Computed values

stannite Cu2CdSnSe4 / r2SCAN / conventional cell volume 392.8 Å³ / number of atoms in the cell 16 / volume per atom 24.55 Å³
brannerite-type MgV2O6 / B3LYP (remark: it relaxed far from the starting structure) / conventional cell volume (Z = 2) 244.8 Å³
CsCl-type MgAg / SCAN / conventional cell volume (2 atoms) 35.03 Å³
Hf1 Pd5 (P2/m, no. 10) / r2SCAN / conventional cell volume 93.34 Å³ / number of atoms in the cell 6
Mo1 S6 W2 (Cm, no. 8) / PBE+D3(BJ) / conventional cell volume (Z = 2) 312.0 Å³ / volume per atom 17.33 Å³
Ag1 In1 Pd1 Zn1 (F-43m, no. 216) / r2SCAN / conventional cell volume (Z = 4) 265.4 Å³
Ag1 In1 Se2 (P4/nmm, no. 129) / PBEsol / conventional cell volume (8 atoms) 175.0 Å³
C3 Ga3 Hf2 Nb4 (C2/c, no. 15) / r2SCAN / conventional cell volume 716.2 Å³ / number of formula units Z 4